Crystal  Symmetry  Method  Result  measured
MgNi5As4  No. 12  r²SCAN+rVV10  density 7.35 g/cc; energy above the convex hull of competing phases 105 meV atom⁻¹; cohesion energy 4.14 eV per atom; electronic DOS g(E_F) 0.50 per eV per atom  -
WSi  No. 129  r2SCAN  density 12.59 g/cc; energy above the convex hull of competing phases 6 meV atom⁻¹; cohesion energy 6.55 eV per atom; electronic DOS g(E_F) 0.19 per eV per atom  -
diiron silicide (Fe2Si)  No. 164  r2SCAN  density 7.33 g/cc; energy above the convex hull of competing phases 28 meV atom⁻¹; cohesion energy 4.87 eV per atom; electronic DOS g(E_F) 0.27 per eV per atom  Fe2Si (phase not stated): density 7 g/cm³
InTe2  P1  r²SCAN+rVV10  density 5.75 g/cc; energy above the convex hull of competing phases 24 meV atom⁻¹; cohesion energy 2.88 eV per atom  -
BaBi3Te3IF4  No. 156  r²SCAN+rVV10  density 7.29 g/cc; energy above the convex hull of competing phases 245 meV atom⁻¹; cohesion energy 3.44 eV per atom  -
BaPdAl2O5  No. 24  r2SCAN  density 4.87 g/cc; energy above the convex hull of competing phases 145 meV atom⁻¹; cohesion energy 5.63 eV per atom  -
GaAlO3  No. 33  r2SCAN  density 5.46 g/cc; energy above the convex hull of competing phases 87 meV atom⁻¹; cohesion energy 5.60 eV per atom  -
W2GaC  No. 166  r2SCAN  density 14.23 g/cc; mean distance to the closest neighbouring atom 2.307 Å; lattice constant a 2.909 Å; unit cell dimension c 21.46 Å; mean W-site bond distance (CN = 3) 2.141 Å  -